Simulation summary

crystal & symmetry & method & electron affinity of the monolayer [eV] & monolayer thickness excluding van der Waals radii [Å] & stacking period per layer in the parent crystal [Å] & minimum interatomic separation between neighbouring layers [Å] \\
\hline
AgHgI2 & P-1 & r2SCAN+rVV10 & 4.03 & 5.61 & 7.31 & 3.95 \\
BaSbS$_{2}$F & P$\bar{1}$, No. 2 & r2SCAN+rVV10 & 3.68 & 10.15 & 13.37 & 3.57 \\
TlInGe$_{2}$Cl$_{8}$ & P$\bar{1}$, No. 2 & r2SCAN+rVV10 & 3.15 & 5.60 & 6.23 & 3.37 \\